First-principles data

Calculations on pyrochlore manganese pyroantimonate with r²SCAN+U (remark: without LO-TO splitting) yield a highest-frequency Γ mode without LO–TO splitting of 860 cm^-1. Calculations on In4AsSb3 (Pmm2) (+2% biaxial strain in the (001) plane) with DFT (LDA) (remark: doubtful: differences from other cells or methods may come from unequal k-meshes, smearings or other settings; without LO-TO splitting) yield a highest-frequency Γ mode without LO–TO splitting of 204 cm^-1.